Computed values

Q: What does PET-OMat-S (machine-learned potential) give for the Sr-Pd-Al compound Sr₂PdAl in R3m?
A: The average volume per atom is 35 Å^3/atom.